Calculated properties

According to DFT (PBE), PtAuCu₆ [No. 225] has a volume of 13 Å³/atom.